Crystal & Symmetry & Theory & States at the Fermi level [per eV per atom] \\
\hline
cubic Ta1 Tc1 & Pm$\bar{3}$m & r²SCAN & 0.21 \\
Fe2Pd3Au3 & Pmmm & r²SCAN & 0.37 \\
Pd5Cu2Bi & I4/mmm & r²SCAN & 0.55 \\
LaAu8Ga4 & I4/mmm & r²SCAN & 0.34 \\
tetragonal Al5 Co4 Fe1 & P4/mmm & r²SCAN & 0.20 \\
Ni5Ir & C2/m & r²SCAN & 1.11 \\
tetragonal Ni2 Pr1 Sb2 & P4/nmm & r²SCAN & 0.41 \\
hexagonal Ni1 Pt2 Sn3 Y3 & P$\bar{6}$2m & r²SCAN & 0.28 \\
tetragonal Bi2 Cu2 In1 O4 Se2 & I4/mmm & r²SCAN+rVV10 & 0.19 \\
orthorhombic Al5 Cu6 Zn1 & Immm & r²SCAN & 0.21 \\
tetragonal Ga1 Pt2 Rh1 & P4/mmm & r²SCAN & 0.66 \\
monoclinic Ba4 Br2 Sn1 Te1 & P2/m & r²SCAN+rVV10 & 0.17 \\
tetragonal Ge3 Ir4 Sb1 Sr2 & P$\bar{4}$m2 & r²SCAN & 0.45 \\
rhombohedral Au1 Rh2 Sn4 & R$\bar{3}$m & r²SCAN & 0.38 \\
rhombohedral Au1 Mg4 Pt2 Rh1 & R$\bar{3}$m & r²SCAN & 0.46 \\
TmCoC & P42/mmc & r²SCAN & 0.29 \\